First-principles data

MACE-MPA-0 (machine-learned potential) run on BaSrLaRuO6 [R3] (remark: not the ground state) finished: min. optical phonon freq. at Γ (imag. as negative) = 80.29 cm-1
PBEsol run on VPtGa [P6_3/mmc] (remark: not the ground state; doubtful) finished: min. optical phonon freq. at Γ (imag. as negative) = -75.02 cm-1
PBEsol run on CdNbNi2 [P4/mmm] finished: min. optical phonon freq. at Γ (imag. as negative) = 114.3 cm-1
PET-OMat-S (machine-learned potential) run on Ba2InPO6 [Fm-3m], +1.5% biaxial strain in the (001) plane finished: min. optical phonon freq. at Γ (imag. as negative) = 123.6 cm-1
PET-OMat-S (machine-learned potential) run on Zr2Al [I4/mcm], on the lattice of Zr2Si finished: min. optical phonon freq. at Γ (imag. as negative) = 82.90 cm-1
r2SCAN run on B8P5Sb3 [Pm] finished: min. optical phonon freq. at Γ (imag. as negative) = 91.71 cm-1
r2SCAN run on CoSc3N [Pm-3m] finished: min. optical phonon freq. at Γ (imag. as negative) = 131.1 cm-1
PET-OMat-S (machine-learned potential) run on Y3IrCu2Al3 [P-62m] finished: min. optical phonon freq. at Γ (imag. as negative) = 93.57 cm-1
PET-MAD-S 1.6 (machine-learned potential) run on Bi2O2S (bismuth oxysulphide) [Pnnm], +0.5% uniaxial strain along [001] finished: min. optical phonon freq. at Γ (imag. as negative) = 14.85 cm-1
PET-MAD-S 1.6 (machine-learned potential) run on Ta3MoSi2 [Fmm2] finished: min. optical phonon freq. at Γ (imag. as negative) = 115.1 cm-1
HSE06 run on SrPd2In [P6_3/mmc], -1% uniaxial strain along [11-20] finished: min. optical phonon freq. at Γ (imag. as negative) = 36.02 cm-1
PBEsol run on CdHfAs2 [R-3m], on the lattice of MgHfAs2 finished: min. optical phonon freq. at Γ (imag. as negative) = 77.38 cm-1
r2SCAN run on RbNa2Sc3S6 [Cm] finished: min. optical phonon freq. at Γ (imag. as negative) = 90.78 cm-1
r2SCAN run on Nb2Pd [I4/mcm] finished: min. optical phonon freq. at Γ (imag. as negative) = 77.88 cm-1
r2SCAN run on BaPt3Ag2 [P6/mmm] finished: min. optical phonon freq. at Γ (imag. as negative) = 32.98 cm-1
r2SCAN run on Ga2Al4AsSb5 [P3m1] finished: min. optical phonon freq. at Γ (imag. as negative) = 32.49 cm-1